Compound; Symmetry; Case; Theory; Remark; Result
CaMg2As2; P-3m1; interstitial H; r2SCAN with HSE06 band edges; -; "charge-state transition level (1+/1−) referenced to the VBM 0.93 eV; charge-state transition level (1+/1−) under the CBM 0.98 eV"
monoclinic Ag2 Ga2 S3 Se1; #5; N-for-S substitution (N_S), Wyckoff position 2b at (0, 0.27, 0.5); HSE06; -; "charge-state transition level (0/1−) referenced to the VBM 0.43 eV; charge-state transition level (0/1−) under the CBM 1.60 eV"
orthorhombic Cu1 Hg2 In1 S4; #31; Mg-for-Cu substitution (Mg_Cu); r2SCAN with HSE06 band edges; -; "charge-state transition level (1+/0) referenced to the VBM 0.72 eV; charge-state transition level (1+/0) under the CBM 0.00 eV"
monoclinic O3 Sn1 Ti1; #11; Al-for-Ti substitution (Al_Ti); r2SCAN+rVV10 with HSE06 band edges; -; "charge-state transition level (1+/0) referenced to the VBM 0.54 eV; charge-state transition level (1+/0) under the CBM 2.55 eV; charge-state transition level (0/1−) referenced to the VBM 0.59 eV; charge-state transition level (0/1−) under the CBM 2.49 eV"
triclinic As26 Ga27 N1; #1; O-for-N substitution (O_N); DD-RSH-CAM; -; "charge-state transition level (1+/0) referenced to the VBM 0.88 eV; charge-state transition level (1+/0) under the CBM 0.30 eV; charge-state transition level (0/1−) referenced to the VBM 0.94 eV; charge-state transition level (0/1−) under the CBM 0.23 eV"
rhombohedral ordered Cd0.5Zn0.5Se; #160; Nd-for-Cd substitution (Nd_Cd); r2SCAN+rVV10 with HSE06 band edges; 4f levels left out; "charge-state transition level (1+/0) referenced to the VBM 1.71 eV; charge-state transition level (1+/0) under the CBM 0.02 eV"
trigonal Mg4 O9 Sb2; #165; vacant O site (Va_O), 6f site at (0.29, 0, 0.25); r2SCAN with HSE06 band edges; -; "charge-state transition level (2+/1+) referenced to the VBM 2.76 eV; charge-state transition level (2+/1+) under the CBM 2.07 eV; charge-state transition level (1+/0) referenced to the VBM 3.09 eV; charge-state transition level (1+/0) under the CBM 1.73 eV; charge-state transition level (0/1−) referenced to the VBM 4.72 eV; charge-state transition level (0/1−) under the CBM 0.11 eV"
orthorhombic Cd2 S3 Zn1; #44; vacant S site (Va_S), Wyckoff position 2b at (0, 0.5, 0.72); r2SCAN with HSE06 band edges; further charges may be stable; "charge-state transition level (2+/0) referenced to the VBM 1.43 eV; charge-state transition level (2+/0) under the CBM 0.93 eV"
Ba2Y2O5; C2/m; Zr on Y's site; DD-RSH-CAM; -; "charge-state transition level (1+/0) referenced to the VBM 5.68 eV; charge-state transition level (1+/0) under the CBM 0.04 eV"
tetragonal Cd1 Mg2 Te5 Zn2; #119; Al-for-Zn substitution (Al_Zn); r2SCAN+rVV10 with HSE06 band edges; further charges may be stable; "charge-state transition level (1+/1−) referenced to the VBM 2.23 eV; charge-state transition level (1+/1−) under the CBM 0.10 eV"
orthorhombic hafnium oxide (HfO2); #29; Ta-for-Hf substitution (Ta_Hf); HSE06; "some electrons of Ta_Hf(-3) may be the host's own; some electrons of Ta_Hf(-4) may be the host's own"; "charge-state transition level (3−/4−) referenced to the VBM 5.53 eV; charge-state transition level (3−/4−) under the CBM 0.56 eV"
bixbyite indium oxide; -; vacant O site (Va_O); r2SCAN; -; charge-state transition level (2+/1+) referenced to the VBM 1.69 eV